| formula | space group | system | functional | result |
|---|---|---|---|---|
| triclinic In2(BF4)F | P-1, triclinic | - | DFT-r2SCAN | computed Kane energy at the minimum direct band gap 1.26 eV |
| orthorhombic RuOsGe3 | Pbcn, orthorhombic | gap: HSE06, wavelength: 589, thickness: 500 | r²SCAN+rVV10 | computed Kane energy at the minimum direct band gap 0.09 eV |
| NaLuCdTe3 | Cmcm | - | r²SCAN+rVV10 | computed Kane energy at the minimum direct band gap 0.00 eV; computed absorption onset relative to the band gap 0.14 eV |
| SnO | P21/c | - | DFT-r2SCAN | computed Kane energy at the minimum direct band gap 0.37 eV |
| orthorhombic Hf2TaO2N3 | Cmcm, orthorhombic | - | DFT-r2SCAN | computed Kane energy at the minimum direct band gap 1.44 eV |
| orthorhombic tungsten dichloride dioxide | Pmc21, orthorhombic | - | r²SCAN+D4 | computed Kane energy at the minimum direct band gap 0.07 eV |
| orthorhombic K2GeAs2 | Ibam, orthorhombic | - | r²SCAN+rVV10 | computed Kane energy at the minimum direct band gap 0.18 eV; computed absorption onset relative to the band gap 0.33 eV |
| tetragonal Nb9O21(PO4) | I-4, tetragonal | - | DFT-r2SCAN | computed Kane energy at the minimum direct band gap 0.04 eV |
| SnBrCl | Pnma | - | r²SCAN+rVV10 | computed Kane energy at the minimum direct band gap 0.15 eV |
| monoclinic Hg4SbF5 | C2, monoclinic | - | r²SCAN+rVV10 | computed Kane energy at the minimum direct band gap 5.70 eV |
| monoclinic barium hexaselenohypodiphosphate | P21/c, monoclinic | - | DFT-r2SCAN | computed Kane energy at the minimum direct band gap 0.26 eV |
| orthorhombic Rb2Zn2O3 | Pbam, orthorhombic | gap: HSE06, wavelength: 589, thickness: 500 | DFT-r2SCAN | computed Kane energy at the minimum direct band gap 1.09 eV |
| tetragonal KCdP | P4/nmm, tetragonal | - | r²SCAN+rVV10 | computed Kane energy at the minimum direct band gap 4.36 eV |
| rhombohedral GeSbTe2Cl | R3m, rhombohedral | - | r²SCAN+rVV10 | computed Kane energy at the minimum direct band gap 2.39 eV |
| rhombohedral Rb2Na2BeP2 | R-3m, rhombohedral | gap: HSE06, wavelength: 589, thickness: 500 | DFT-r2SCAN | computed Kane energy at the minimum direct band gap 0.00 eV |
| rhombohedral InGa3TeSe3 | R3m, rhombohedral | - | r²SCAN+rVV10 | computed Kane energy at the minimum direct band gap 2.49 eV |